First-principles data

| Formula | Symmetry | System | Theory | Median phonon mean free path for heat conduction [nm] | Median v_g (heat carriers) [km s⁻¹] | Median lifetime of the phonons responsible for heat conduction [ps] |
|---|---|---|---|---|---|---|
| SrLa₃Mn₃CrO₁₂ | R3, rhombohedral | at 300 kelvin | r²SCAN+U | 2.8 | 2.4 | 1.4 |